Calculated properties

Q: What does r²SCAN give for Bi5In2O12 (C2/m, #12)?
A: The single-crystal elastic constant C55 is 43.5 GPa, the single-crystal elastic constant C66 is 43.8 GPa, the single-crystal elastic constant C15 is 17.0 GPa and the single-crystal elastic constant C35 is -7.9 GPa.

Q: What does r²SCAN give for CoInSn (F-43m, #216)?
A: The calculated band gap is 0.0 eV.

Task: estimate the r²SCAN result for Ga4As2O9 (Pbam, #55).
Answer: calculated band gap 4.0 eV

Q: What does HSE give for Sr2CeMgS5 (Cmc2_1, #36)?
A: The calculated minimum direct energy gap is 2.20 eV, the calculated fundamental gap including spin–orbit effects is 1.82 eV and the calculated Eg^dir (with SOC) is 2.05 eV.

Task: estimate the r²SCAN result for AgCd2GaS4 (I-42m, #121) (T = 300 K).
Answer: phonon thermal conductivity along the a axis 2.3 W/(m K), lattice contribution to the b-axis thermal conductivity 2.3 W/(m K) and lattice part of the thermal conductivity along c 2.2 W/(m K)

Task: estimate the r2SCAN+rVV10 result for BaAl2Se2S2 (Cccm, #66) (T = 300 K).
Answer: phonon thermal conductivity along the a axis 4.0 W/(m K), lattice contribution to the b-axis thermal conductivity 2.4 W/(m K) and lattice part of the thermal conductivity along c 1.8 W/(m K)

Q: What does PET-OMat-S (machine-learned potential) give for SrBi2S4 (R3m, #160) (R3m ordered phase, 10% dissimilar pairs) (remark: doubtful: it includes the strain energy of another functional's geometry)?
A: The energy per atom referenced to the R-3m-ordered phase with 40% unlike pairs is 119.0 meV atom⁻¹.

Q: What does SevenNet-0 (machine-learned potential) give for Cs2PbCl2Br2 (I4/mmm, #139)?
A: The frequency of the lowest Γ-point optical mode (negative values denote imaginary frequencies) is 20.84 cm^-1.